DFT results

r2SCAN+DMFT at 600 K with a fixed double counting gives NaYFe2C4 in Amm2 (double counting: fixed, bands: r2scan, kelvin: 600) a DMFT magnetic-ion character of the band-edge states (lesser of the two edge values, 0 if there is no gap or a broad band defines it) of 0.00 %.